Calculated properties

HISS gives Ru2CuAl3 [P4/mmm] a unit cell volume of 78.47 Å³ and a number of formula units Z of 1.
r2SCAN+U gives SrCoO2 [I-42d] a unit cell volume (16 atoms) of 225.6 Å³ and a volume per atom of 14.10 Å³.
PBEsol gives the manganese telluride MnTe [F4̄3m, #216] (remark: not the ground state) a unit cell volume of 242.0 Å³, a number of formula units Z of 4 and a volume per atom of 30.25 Å³.
r2SCAN+rVV10 predicts that the sodium gallium titanium oxide NaGaTi₂O₆ [Cmcm, #63] has a unit cell volume (Z = 4) of 474.0 Å³.
PET-OMat-S (machine-learned potential) gives the strontium copper oxide SrCu₂O₃ [Cmmm, #65] a unit cell volume (Z = 2) of 163.9 Å³.
r2SCAN gives the tantalum palladium silicide Ta₅PdSi₂ [I4/mcm, #140] a unit cell volume (32 atoms) of 519.0 Å³ and a volume per atom of 16.22 Å³.
r2SCAN predicts that CaBe₂TeO₆ [R3̄, #148] has a unit cell volume (hexagonal axes, Z = 3) of 329.7 Å³ and a volume per atom of 10.99 Å³.
SCAN gives AgSn [Cmmm] a unit cell volume of 283.7 Å³ and a number of formula units Z of 6.
optB88-vdW gives LaTiAs [P4/nmm] a unit cell volume (6 atoms) of 138.2 Å³.
PET-OMAD-S (machine-learned potential) gives the cobalt nickel silicide CoNiSi₄ [C2/m, #12] a unit cell volume of 303.9 Å³, a number of formula units Z of 4 and a volume per atom of 12.66 Å³.
PET-MAD-S 1.6 (machine-learned potential) predicts that the zinc zirconium nitride ZnZrN₂ [Ima2, #46] has a unit cell volume (16 atoms) of 285.2 Å³ and a volume per atom of 17.83 Å³.
HSE06 gives Ta₄V₃ intermetallic [P6/mmm, #191] a unit cell volume of 112.7 Å³ and a number of atoms in the cell of 7.
LDA gives CuAu-ordered AlGaN₂ [P4̄m2, #115] a unit cell volume of 42.55 Å³ and a number of atoms in the cell of 4.
PET-OMat-S+D3(BJ) (machine-learned potential) gives Sc₂S₂Se [R3̄m, #166] a unit cell volume (hexagonal axes, Z = 3) of 326.0 Å³ and a volume per atom of 21.74 Å³.
r2SCAN gives Sr₂CaMgSn₂ intermetallic [P4̄m2, #115] a unit cell volume (6 atoms) of 198.4 Å³.
PET-MAD-S 1.6+D3(BJ) (machine-learned potential) gives Cd₃S₂Se [R3, #146] a unit cell volume (hexagonal axes, 36 atoms) of 936.8 Å³.